At the PBE level, NaGaO2 (P4/mmm) shows a unit cell volume (4 atoms) of 41.24 Å³.